| compound | space group | system | functional | result |
|---|---|---|---|---|
| Ag2BeSnSe4 | I-4 | point defect Cr(Sn) | r2SCAN+rVV10 with HSE06 band edges | unpaired electron number in the q = 0 state 2; unpaired electron number in the q = -1 state 3 |
| rutile GeO2 | P42/mnm | Al on Ge's site next to N on O's site | r2SCAN | metastable (2+/+) charge transition level above the VBM 0.09 eV |